Calculated properties

Compound	Theory	Ideal work of separation (W_sep) [J m-2]	Metal–substrate work of adhesion Wa (not exceeding 2σ_metal) [J m-2]	θc [°]	Interface spacing [angstrom]
Cu (111)/Ni2B (101) stack	r2SCAN+rVV10	3.59	3.59	21	1.84